Simulation summary

Crystal & Space group & Method & Remark & Result \\
\hline
trigonal Ba$_{3}$SrRu$_{2}$O$_{9}$ & P$\bar{3}$m1 & r2SCAN meta-GGA & - & magnetic moment per formula unit 0.00 μB \\
orthorhombic Cr$_{2}$Ni$_{3}$B$_{6}$ & Amm2 & r2SCAN meta-GGA & - & total spin moment 0.17 μB per formula unit \\
Ni2Te3O8 & C2/c & PBE+U & - & net magnetic moment per f.u. 0.00 μB \\
monoclinic SrLuInTe$_{3}$ & C2/m & HSE06 hybrid DFT & - & total spin moment 0.00 μB/formula unit \\
monoclinic CuMg$_{2}$InSe$_{4}$ & Cm & r2SCAN meta-GGA & - & net magnetic moment per f.u. 0.00 μB \\
tetragonal Zr$_{2}$CN & P4/mmm & r2SCAN+rVV10 & - & net magnetic moment 0.00 μB per formula unit \\
Ag2SeO4 & Fddd & r2SCAN meta-GGA & - & magnetic moment per formula unit 0.00 μB \\
hexagonal TiTcSi & P$\bar{6}$2m & r2SCAN meta-GGA & - & net magnetic moment 0.00 μB per formula unit \\
Mg3Mn2Ti5N10 & P-1 & r2SCAN meta-GGA & - & total spin moment per formula unit 0.00 μB \\
hexagonal VCoB & P$\bar{6}$2m & DFT (PBEsol) & the magnetic order is undecided & total spin moment per formula unit 0.71 μB \\
Li2Ca2MgSiN4 & C2/m & r2SCAN meta-GGA & - & net moment per formula unit 0.00 μB \\
YZr2Te3 & P-6m2 & r2SCAN+rVV10 & the magnetic order is undecided & total magnetic moment 0.85 μB/formula unit \\
hexagonal CsVCl$_{3}$ (cesium vanadium trichloride) & P6$_{3}$/mmc & r2SCAN+U+rVV10 & - & magnetic moment 0.00 μB/formula unit \\
orthorhombic Y$_{2}$CoC & Cmcm & r2SCAN meta-GGA & the magnetic order is undecided & total spin moment 0.00 μB per formula unit \\
HP3-silicon disulfide & - & r2SCAN meta-GGA & - & magnetic moment 0.00 μB/formula unit \\
orthorhombic TlW$_{2}$O$_{6}$ & Ima2 & r2SCAN meta-GGA & - & net magnetic moment 1.00 μB per formula unit \\
Cs4Cd6S9 & P1 & r2SCANh & - & total spin moment 0.00 μB per formula unit \\
V5B6 & I41/amd & revTPSS & - & magnetic moment 0.00 μB/formula unit \\
orthorhombic Cs$_{2}$PtAs$_{2}$ & Cmcm & DFT (PBE) & - & total magnetic moment 0.00 μB per formula unit \\
Sr2RuNbO6 & P4/mbm & HSE06 hybrid DFT & - & net magnetic moment per f.u. 1.11 μB \\
GeCr2SiTe6 & R3 & LDA+U & another spin order may be lower & net moment per formula unit 6.01 μB \\
rhombohedral NaNdSe$_{2}$ & R$\bar{3}$m & r2SCAN+rVV10 & 4f moments left out & total magnetic moment per formula unit 0.00 μB \\
tetragonal MnCu$_{2}$P & I4$_{1}$/amd & DFT (PBE) & - & magnetic moment per formula unit 0.00 μB \\
monoclinic ZnInGaO$_{4}$ (indium gallium zinc oxide) & P2/m & HSE06 hybrid DFT & - & net moment 0.00 μB/formula unit \\
LiSc2Te4 & R-3m & r2SCAN+rVV10 & - & net magnetic moment 0.00 μB per formula unit \\
Rb2Mn3Se4 & C222 & r2SCAN meta-GGA & - & net magnetic moment 5.00 μB per formula unit \\
ReB2-type osmium diboride & - & HSE06+D3 & - & magnetic moment 0.00 μB/formula unit \\
Mo2N & I41/amd & DFT (PBEsol) & - & total magnetic moment 0.00 μB/formula unit \\
orthorhombic Fe$_{6}$PdNi$_{5}$ & Cmmm & HSE12s & doubtful: the cells may be in different spin or electronic states, so their differences needn't come from the stated change & magnetic moment 23.15 μB/formula unit \\
tetragonal CaFe$_{2}$Al$_{2}$B & P4/mmm & r2SCAN meta-GGA & - & total magnetic moment 0.00 μB/formula unit \\
full-Heusler Fe2TiGe & Fm-3m & r2SCAN meta-GGA & - & net magnetic moment per f.u. 0.00 μB \\
tetragonal CuInGe$_{2}$P$_{4}$ & I$\bar{4}$2m & r2SCAN+rVV10 & - & total spin moment 0.00 μB/formula unit \\